According to GFN1-xTB (tight binding), SnSi2Ge in R3m has a unit cell volume (hexagonal axes, 12 atoms) of 301.0 Å³. At the PET-MAD-S 1.6+D3(BJ) (machine-learned potential) level, LuScCF2 in C2/m shows a cell volume V of 256.6 Å³, a number of atoms in the cell of 20 and a volume per atom of 12.83 Å³. At the SevenNet-l3i5 (machine-learned potential) level, K2Li2PbO4 in C2/m shows a cell volume of 255.6 Å³, a number of atoms in the cell of 18 and a volume per atom of 14.20 Å³. At the r2SCAN+SOC level, InGa3P2As2 in R3m shows a cell volume V (hexagonal axes) of 547.8 Å³, a number of formula units Z of 3 and a volume per atom of 22.82 Å³. According to PET-MAD-S 1.6 (machine-learned potential), Cs5RbBr6 in P2/m has a conventional cell volume of 475.6 Å³ and a number of atoms in the cell of 12. At the DFT (r2SCAN) level, Cu3AgIn5 in I-4m2 shows a unit-cell volume of 363.8 Å³ and a number of atoms in the cell of 18. At the rigid-ion Morse (force field) level, melilite-type distrontium magnesium disilicate shows a unit cell volume of 348.8 Å³, a number of formula units Z of 2 and a volume per atom of 14.54 Å³. According to HISS, LiCo2Ge in I4/mmm has a volume of the conventional unit cell (8 atoms) of 82.21 Å³. According to DFT (PBE), Mo in P63/mmc has a cell volume (2 atoms) of 32.15 Å³. At the HSE12s level, HfTe in I4_1md shows a volume of the conventional unit cell (8 atoms) of 186.2 Å³. According to r2SCAN+D3(BJ)-ATM, SrCaO4 in C2 has a unit cell volume of 164.5 Å³ and a number of formula units Z of 2. At the r2SCAN+rVV10 level, K2Li2PaTe4 in C2/m shows a cell volume V of 577.4 Å³ and a number of formula units Z of 2. At the DFT (PBEsol) level, strontium nitride hydride in P-3m1 shows a conventional cell volume of 75.86 Å³ and a number of atoms in the cell of 4. At the hybrid DFT (HSE06) level, Fe2Co in Cmmm shows a conventional cell volume of 142.7 Å³ and a number of atoms in the cell of 12. According to DFT (LDA), SnZnSSe in Pmc2_1 has a unit-cell volume (8 atoms) of 197.6 Å³. At the DFT (r2SCAN) level, InGaTe3 in P63/mmc shows a cell volume of 322.4 Å³, a number of atoms in the cell of 10 and a volume per atom of 32.24 Å³. According to DFT (r2SCAN), Y6RuO12 in R-3 has a unit cell volume (hexagonal axes, Z = 3) of 765.5 Å³ and a volume per atom of 13.43 Å³. At the DFT (PBEsol) level, Hg2BeTe3 in I4/mmm shows a unit cell volume of 295.7 Å³ and a number of atoms in the cell of 12. At the r2SCAN+rVV10 level, CsK2ZrCl8 in P2/m shows a cell volume V of 337.1 Å³ and a number of atoms in the cell of 12. According to MACE-MPA-0 (machine-learned potential), SnSi5 in P3m1 has a unit cell volume of 137.0 Å³ and a number of atoms in the cell of 6. According to DFT (r2SCAN), LiNbO3-type magnesium metatitanate in R3c has a conventional cell volume (hexagonal axes) of 305.4 Å³ and a number of formula units Z of 6. At the DFT (PBEsol) level, barium hexafluoroplumbate(IV) in R-3m shows a unit-cell volume (hexagonal axes, 24 atoms) of 377.6 Å³. According to rev-vdW-DF2, Sn2SSe in Amm2 has a conventional cell volume of 204.6 Å³ and a number of formula units Z of 2. According to DFT (PBEsol), Cs2PdHgBr6 in I4/mmm has a conventional cell volume (Z = 2) of 656.7 Å³. At the r2SCAN+rVV10 level, C22H28N2NiO10 in P-1 shows a unit cell volume of 553.8 Å³, a number of formula units Z of 1 and a volume per atom of 8.790 Å³. According to hybrid DFT (HSE06), VSb2 in I4/mcm has a conventional cell volume of 234.5 Å³ and a number of atoms in the cell of 12. At the BEEF-vdW level, NiCuC4N4 in Cmcm (remark: doubtful: it relaxed to a cell whose proportions differ from the given one's by over 8%) shows a cell volume of 686.5 Å³, a number of formula units Z of 4 and a volume per atom of 17.16 Å³. At the PET-OMat-S (machine-learned potential) level, Ca2InBi5 in I4/mmm shows a volume of the conventional unit cell (16 atoms) of 491.1 Å³ and a volume per atom of 30.70 Å³. According to DFT (PBE), LiZrNbAg in Pmm2 has a unit cell volume (8 atoms) of 146.3 Å³ and a volume per atom of 18.28 Å³. At the DFT (PBEsol) level, Y2NO in R-3m shows a cell volume V (hexagonal axes, 12 atoms) of 166.3 Å³. According to MACE-MPA-0 (machine-learned potential), CeCu2Sn2 in I4/mmm has a unit cell volume (10 atoms) of 214.4 Å³. At the DFT (LDA) level, Mg2SrWO6 in C2/m shows a volume of the conventional unit cell of 259.9 Å³ and a number of atoms in the cell of 20.